GaBiSbO6 [P-31c]
functional: r2SCAN meta-GGA
zz component of the O electric-field-gradient tensor in its principal axis system: -11.2 ×10²¹ V/m²
asymmetry parameter η of the O EFG tensor: 0.61
size of the O NMR quadrupolar coupling CQ: 6.96 MHz
max. NQR freq. (O): 1.97 MHz

CsGaS2-mC16 [C2/c], electrons
functional: r²SCAN + spin-orbit coupling
thermoelectric power (TEP) at 900 K with doping of 1e+18 per cubic centimetre: -740 μV/K
thermoelectric power (TEP) at 900 K with doping of 1e+19 per cubic centimetre: -541 μV/K
thermoelectric power (TEP) at 900 K with doping of 1e+20 per cubic centimetre: -344 μV/K
thermoelectric power (TEP) at 900 K with doping of 1e+21 per cubic centimetre: -151 μV/K

MgMnCu2S4 [I-42m], (100) surface, 8.0 Å film
functional: PBEsol+DMFT
largest long-lived d-shell local moment in the paramagnetic state: 4.299 μB
max. d-shell μ_inst: 4.357 μB

OsIr3Al5 [Cmmm]
functional: r2SCAN meta-GGA
density ρ: 12.30 g/cm³
formation energy ΔEcp relative to the most competing phases: 43 meV/atom
cohesive energy Ec: 6.14 eV atom⁻¹
density of states at the Fermi level: 0.26 per eV per atom

Sr2IBr3 [R-3m]
functional: r²SCAN+rVV10
energy above the convex hull: 66 meV/atom
cohesive energy Ec: 3.88 eV atom⁻¹
density ρ: 3.87 g/cm³
formation energy E_f calculated with spin–orbit coupling (SOC): -2.245 eV atom⁻¹

Ba2NdNbO6 [C2/m]
functional: r2SCAN meta-GGA
highest phonon frequency ω_max: 780 cm^-1
mean vibrational frequency: 267 cm^-1
Debye temperature from the mean phonon frequency: 511 K
width of the largest phonon bandgap: 120 cm^-1
ZPE: 49.6 meV/atom
cV(298 K): 0.346 J g⁻¹ K⁻¹

IrSrO4 [Cmc21]
functional: r2SCAN meta-GGA
formation energy: -1.6 eV atom⁻¹

CuPd2La [Pnma]
functional: r2SCAN meta-GGA
La 5d electron count per atom (filled states): 2.1
centroid of the occupied La 5d PDOS (EF = 0): -2.77 eV
La 4f electron count per atom (filled states): 0.2
centroid of the occupied La 4f PDOS (EF = 0): -2.41 eV
Pd 4d electron count per atom (filled states): 9.3
centroid of the occupied Pd 4d PDOS (EF = 0): -2.98 eV